La2FeN3 (Immm) by r²SCANh -> r2SCANh band gap 0.95 eV, difference between the direct and fundamental band gaps (r2SCANh) 0.22 eV